DFT results

1. NiCO3 (R-3c): r2SCAN+U averaged Ni self-IFC 193 N/m, averaged C self-IFC 908 N/m, averaged O self-IFC 426 N/m